{"formula": "Sc2Co3Pt", "sg": "R-3m", "xc": "DFT-r2SCAN", "wavenumber of the lowest-lying optical phonon at the Brillouin zone centre (negative if imaginary) [cm^-1]": 112.8}
{"formula": "α-AgGaO2", "sg": "R-3m", "xc": "DFT-r2SCAN", "wavenumber of the lowest-lying optical phonon at the Brillouin zone centre (negative if imaginary) [cm^-1]": 80.47}
{"formula": "wurtzite BeO", "sg": "P63mc", "xc": "DFT-r2SCAN", "wavenumber of the lowest-lying optical phonon at the Brillouin zone centre (negative if imaginary) [cm^-1]": 340.1, "phonon thermal conductivity perpendicular to the c-axis at 300 K [W m⁻¹ K⁻¹]": 376.9, "experimental value": "thermal conductivity = 370 W/(m K) (bromellite, in the basal plane)"}
{"formula": "BeCd2ZnS4", "sg": "R3m", "case": "-2.4% uniaxial strain along [11-20]", "xc": "DFT-PBEsol", "wavenumber of the lowest-lying optical phonon at the Brillouin zone centre (negative if imaginary) [cm^-1]": 32.13, "one-third of the trace of the high-frequency dielectric tensor": 6.132, "isotropically averaged refractive index n(λ → ∞)": 2.476}
{"formula": "Pb5SnTe6", "sg": "C2/m", "xc": "GFN1-xTB (tight binding)", "wavenumber of the lowest-lying optical phonon at the Brillouin zone centre (negative if imaginary) [cm^-1]": 37.58}
{"formula": "zinc-blende InP", "sg": "F-43m", "case": "+0.8% uniaxial strain along [110]", "xc": "DFT-r2SCAN", "wavenumber of the lowest-lying optical phonon at the Brillouin zone centre (negative if imaginary) [cm^-1]": 293.9, "average lattice thermal conductivity at 300 K [W m⁻¹ K⁻¹]": 74.49, "average κL at 300 K (isotopically pure) [W m⁻¹ K⁻¹]": 75.26, "experimental value": "unstrained InP (zincblende, F-43m): thermal conductivity = 68 W/(m K) (298 K)"}
{"formula": "Li2NaInCl6", "sg": "R3", "case": "-1.6% biaxial strain in the (10-10) plane", "xc": "PET-OMat-S (machine-learned potential)", "wavenumber of the lowest-lying optical phonon at the Brillouin zone centre (negative if imaginary) [cm^-1]": 77.71}
{"formula": "Mg3Sc2O6", "sg": "R3m", "xc": "MACE-MPA-0 (machine-learned potential)", "wavenumber of the lowest-lying optical phonon at the Brillouin zone centre (negative if imaginary) [cm^-1]": 67.91}